We ran r²SCAN on a dilute Cr impurity in orthorhombic LaAsS [Pnma] (remark: it replaces As) and found that its dissolution enthalpy under solute-saturated conditions is 1.65 eV, its solute-induced volume change is 3.6 Å³ per solute atom and its magnetic moment of the solute atom is 3.9 μ_B.
When a dilute In impurity in hexagonal SnCu3 [P6_3/mmc] is calculated with r²SCAN (remark: it replaces Sn), the dissolution enthalpy under solute-saturated conditions is -0.06 eV and the solute-induced volume change is -1.1 Å³ per solute atom.
When a dilute Mn impurity in hexagonal Al5Co2 [P6_3/mmc] is calculated with r²SCAN (remark: it replaces Co), the dissolution enthalpy under solute-saturated conditions is 0.32 eV, the solute-induced volume change is 3.8 Å³ per solute atom and the magnetic moment of the solute atom is 2.3 μ_B.
When a dilute Ge solute in Mo3Co2N [P4132] is calculated with r²SCAN (remark: it replaces Co), the dissolution enthalpy under solute-saturated conditions is -0.11 eV and the solute-induced volume change is 1.3 Å³ per solute atom.
When a dilute Mn impurity in pyrite-type Bi2Pt is calculated with r2SCAN+rVV10 (remark: it replaces Pt), the dissolution enthalpy under solute-saturated conditions is 1.10 eV, the solute-induced volume change is 3.0 Å³ per solute atom and the magnetic moment of the solute atom is 3.8 μ_B.
When a dilute Si impurity in cubic ScB12 [Fm-3m] is calculated with r²SCAN (remark: it replaces B), the dissolution enthalpy under solute-saturated conditions is 1.51 eV, the solute-induced volume change is 8.1 Å³ per solute atom and the vacancy–solute binding energy at the most strongly binding neighbor site is 1.94 eV.
We ran r²SCAN on a dilute Cu solute in Ti6Si2B [P-62m] (remark: it replaces Si) and found that its dissolution enthalpy under solute-saturated conditions is 0.81 eV and its solute-induced volume change is 0.8 Å³ per solute atom.
We ran r²SCAN on a dilute Ga impurity in monoclinic TiGeSi [C2/c] (remark: it replaces Si) and found that its dissolution enthalpy under solute-saturated conditions is 0.04 eV and its solute-induced volume change is 3.6 Å³ per solute atom.
When a dilute Si impurity in L21 AlMnCu2 is calculated with r²SCAN (remark: it replaces Al), the dissolution enthalpy under solute-saturated conditions is 0.73 eV and the solute-induced volume change is -2.0 Å³ per solute atom.
We ran r²SCAN on a dilute Mn impurity in cubic Al20V2Sc [Fd-3m] (remark: it replaces Al) and found that its dissolution enthalpy under solute-saturated conditions is 0.31 eV, its solute-induced volume change is -2.1 Å³ per solute atom and its magnetic moment of the solute atom is 3.8 μ_B.
When a dilute Co impurity in hexagonal Ti3SiC2 [P6_3/mmc] is calculated with r²SCAN (remark: it replaces Si), the dissolution enthalpy under solute-saturated conditions is 1.39 eV, the solute-induced volume change is 1.6 Å³ per solute atom and the magnetic moment of the solute atom is 1.6 μ_B.
We ran r²SCAN on a dilute Mo impurity in tetragonal Mn3Ba2Sb2O2 [I4/mmm] (remark: it replaces Mn) and found that its dissolution enthalpy under solute-saturated conditions is 1.27 eV, its solute-induced volume change is -6.7 Å³ per solute atom and its magnetic moment of the solute atom is 2.1 μ_B.